According to r2SCAN+SOC, Y3FeC3 (space group Cmcm, No. 63) has an orbital moments (spins along b, Fe) of 0.027 μB.
At the r2SCAN with HSE06 band edges level, Sm on Ca's site in Ca11Al14O32 (space group C2) (site 4c at 0.13 0.36 0.39) (remark: 4f levels left out) shows a transition level above valence band (+1/0) of 4.89 eV and a transition level below conduction band (+1/0) of 0.00 eV.
According to r2SCAN, La2In2Ga (space group C2/m) has a field gradient Vzz (Ga) of 1.99 ×10²¹ V/m², a field gradient's asymmetry (Ga) of 0.40, a quadrupole coupling size (Ga) of 8.21 MHz and a highest NQR line (Ga) of 4.21 MHz.
According to r2SCAN+rVV10, Na2Ag2ThSe4 (space group C2/m, No. 12) has a nearest neighbours (Ag–Se) of 2.64 Å, a nearest neighbours (Th–Se) of 2.93 Å and a nearest neighbours (Na–Se) of 2.98 Å.
According to PET-OMAD-S (machine-learned potential), Ba2Ag (space group I4/mmm, No. 139) has a lowest optical phonon at the zone centre (negative if imaginary) of 47.81 cm⁻¹.
According to r2SCAN, Y5Rh2Cu (space group I4/mcm) has a field gradient Vzz (Rh) of -6.17 ×10²¹ V/m², a field gradient's asymmetry (Rh) of 0.32, a field gradient Vzz (Cu) of -0.06 ×10²¹ V/m², a field gradient's asymmetry (Cu) of 0.00, a quadrupole coupling size (Cu) of 0.340 MHz and a highest NQR line (Cu) of 0.170 MHz.
At the r2SCAN+rVV10 and HSE06 level, KMnSb (space group P4/nmm) shows a highest polar longitudinal frequency of 202 cm-1.
According to r2SCAN, Cr3Si-type Ti3Hg has an elastic constant (C11) of 242 GPa, an elastic constant (C12) of 62.0 GPa and an elastic constant (C44) of 69.3 GPa.
According to SevenNet-0 (machine-learned potential), Ga2BiSbO8 (space group Cmmm, No. 65) has a lowest optical phonon at the zone centre (negative if imaginary) of 90.81 cm⁻¹.
At the HSE06 level, C7H14ClNO6 (space group P-1) shows a calculated band gap of 5.5 eV.
At the r2SCAN level, Sc2Te (space group Pnma, No. 62) (remark: without LO-TO splitting) shows a top optical phonon of 246 cm-1.
According to r2SCAN+rVV10, AlSbB2O6(31-1) surface (space group C2/c, No. 15) has a surface energy of 0.6 J/m2.